Simulation summary

Formula & Space group & System & measured & Theory & Remark & Result \\
\hline
TiSnO4 & Cm & point defect Ti_i & - & r2SCAN with HSE06 band edges & further charges may be stable & FWHM at 300 K of the luminescence from hole capture by a centre of charge +3 0.65 eV \\
15R-silicon carbide & R3m & uniaxial [11-20] strain of +1.6% & unstrained SiC (15R, R3m): band gap = 2.99 eV (4.2 K) & HSE06 & - & calculated energy gap 2.68 eV \\